Simulation summary

Compound & Space group & Theory & Result & experimental value \\
\hline
intermetallic Pt$_3$Ag$_5$ & C2/m & r²SCAN & calculated band gap with spin-orbit coupling 0.00 eV & - \\
Fm-3m HfO2(110) on Pa-3 MgSe2(110) & - & r2SCAN+rVV10 with HSE06 band edges & valence offset (film less substrate) -2.41 eV; conduction offset (film less substrate) 0.353 eV & - \\
intermetallic ScCo$_5$ & F$\bar{4}$3m & r²SCAN & bulk modulus 166 GPa & - \\
B3 CaO & - & HSE06+BSE & binding energy of the lowest direct exciton 0.748 eV; energy of the lowest bright exciton 4.619 eV; refractive index at 589 nm with excitons 1.948 & CaO (lime, Fm-3m): refractive index = 1.838 (at 589 nm) \\